Computed values

| Compound | Space group | Theory | Result |
|---|---|---|---|
| YCsS₂ | No. 166 | r²SCAN+rVV10 | unit-cell volume (hexagonal axes) 343.8 Å³; number of formula units Z 3 |
| Al₇Ag₁₆TlB₈Se₃₂ | No. 81 | HSEsol | unit-cell volume 1372 Å³; number of atoms in the cell 64; volume per atom 21.43 Å³ |
| FeCuI₄ | No. 23 | r²SCAN+rVV10 | unit-cell volume 416.8 Å³; number of atoms in the cell 12; volume per atom 34.73 Å³ |
| Mn5F12 | P312 | r²SCAN+U | unit-cell volume 215.7 Å³; number of atoms in the cell 17 |
| FeB-type TiSi | - | DFT (PBE) | unit-cell volume 119.6 Å³; number of atoms in the cell 8 |
| GeSi₂ | No. 156 | PET-OMat-S (machine-learned potential) | unit-cell volume 128.4 Å³; number of formula units Z 2; volume per atom 21.40 Å³ |
| PdRh₂Ti₃ | No. 123 | r2SCAN meta-GGA | unit-cell volume (6 atoms) 90.44 Å³ |
| Al₂LiKS₄ | No. 82 | r2SCAN meta-GGA | unit-cell volume 362.4 Å³; number of formula units Z 2; volume per atom 22.65 Å³ |
| SnAg₈ | No. 139 | r²SCAN+SOC | unit-cell volume (Z = 2) 322.6 Å³; volume per atom 17.92 Å³ |
| SnGe₆Pb | No. 156 | r2SCAN meta-GGA | unit-cell volume 210.1 Å³; number of atoms in the cell 8 |
| Al₃Mg₅Y₄ | No. 187 | r2SCAN meta-GGA | unit-cell volume (12 atoms) 282.2 Å³ |
| Zn₄CsAsP₂ | No. 123 | HSE06 hybrid DFT | unit-cell volume 180.5 Å³; number of atoms in the cell 8 |
| ordered W₀.₅Mo₀.₅SeS | No. 156 | r²SCAN+rVV10 | unit-cell volume 115.7 Å³; number of atoms in the cell 6 |
| InFe₃ | No. 221 | DFT (PBEsol) | unit-cell volume 52.78 Å³; number of atoms in the cell 4 |
| NaIF₂ | No. 166 | PET-MAD-S 1.6 (machine-learned potential) | unit-cell volume (hexagonal axes, 12 atoms) 298.3 Å³; volume per atom 24.86 Å³ |
| Be₅Sb₂SiTe₄ | No. 115 | r²SCAN+rVV10 | unit-cell volume (12 atoms) 276.7 Å³; volume per atom 23.06 Å³ |
| MnTiCaSrO₆ | No. 47 | DFT (PBEsol) | unit-cell volume 110.4 Å³; number of formula units Z 1; volume per atom 11.04 Å³ |
| MoSc₇Br₁₂ | No. 148 | r²SCAN+rVV10 | unit-cell volume (hexagonal axes, Z = 3) 1623 Å³ |
| Th2PI2 | P-3m1 | r²SCAN+D4 | unit-cell volume 167.2 Å³; number of atoms in the cell 5 |
| Ti₂Nd₂O₇ | No. 4 | DFT (PBE) | unit-cell volume 559.2 Å³; number of formula units Z 4; volume per atom 12.71 Å³ |
| TiPt2 | Immm | r²SCAN+SOC | unit-cell volume (6 atoms) 91.25 Å³ |
| Os | P63/mmc | DFT (PBE) | unit-cell volume (2 atoms) 28.56 Å³ |
| SnGa₂ZnN₄ | No. 111 | r2SCAN meta-GGA | unit-cell volume (8 atoms) 98.88 Å³; volume per atom 12.36 Å³ |
| Lu2TaNbSe8 | C2 | HSE06 hybrid DFT | unit-cell volume 580.3 Å³; number of formula units Z 2 |